Simulation summary

formula & symmetry & theory & result \\
\hline
aluminum vanadate & F-43m & PET-OMat-S (machine-learned potential) & cell volume (Z = 4) 523.0 Å³ \\
hexagonal CsMgCl3 & P63/mmc & r2SCAN meta-GGA & volume of the conventional unit cell (10 atoms) 283.5 Å³ \\
Y2HfTiO7 & Cm & MACE-MPA-0 (machine-learned potential) & unit cell volume (44 atoms) 573.3 Å³; volume per atom 13.03 Å³ \\
Pb2TiReO6 & P-1 & HSE06 hybrid DFT & conventional cell volume 123.9 Å³; number of atoms in the cell 10; volume per atom 12.39 Å³ \\